Simulation summary

amorphous Si31.7Al4.7O49.6N14 by r2SCAN+rVV10 (remark: a learned potential made the glass) → cv (harmonic, 500 K) 0.971 kJ/(kg K), cv (harmonic, 600 K) 1.04 kJ/(kg K)
amorphous GeSbSe (atomic ratio Ge:Sb:Se = 16:20:64) by r2SCAN+rVV10 (remark: a learned potential made the glass) → cv (harmonic, 500 K) 0.283 kJ/(kg K), cv (harmonic, 600 K) 0.285 kJ/(kg K)